Computed values

1. Li4Ir2GaSi [P-4m2, No. 115]: DFT (r2SCAN) energy above hull (E_hull) 26 meV atom⁻¹, cohesive energy Ec 4.02 eV per atom, density of states at the Fermi level 0.28 per eV per atom, unrenormalised electronic heat capacity coefficient 5.20 mJ/(mol K²), crystal density 8.40 g cm⁻³, energy of formation including the spin-orbit interaction -0.499 eV per atom
2. Sc4Cu2AuAl [R-3m, No. 166]: DFT (r2SCAN) energy above hull (E_hull) 43 meV atom⁻¹, cohesive energy Ec 4.34 eV per atom, density of states at the Fermi level 0.62 per eV per atom, unrenormalised electronic heat capacity coefficient 11.68 mJ/(mol K²), crystal density 6.02 g cm⁻³, energy of formation including the spin-orbit interaction -0.491 eV per atom